We ran HSE06 + SOC on hole carriers in alpha-AuSe in C2/m, #12 and found that its Seebeck coefficient at 600 K (doping 1e+18 per cm³) is -22 μV/K, its Seebeck coefficient at 600 K (doping 1e+19 per cm³) is -22 μV/K, its Seebeck coefficient at 600 K (doping 1e+20 per cm³) is -16 μV/K and its Seebeck coefficient at 600 K (doping 1e+21 per cm³) is 31 μV/K.